Simulation summary

Within HSE06, Nb3W2 (I4/mmm) (remark: without LO-TO splitting) is found to have an ω_max(Γ) of 253 cm^-1.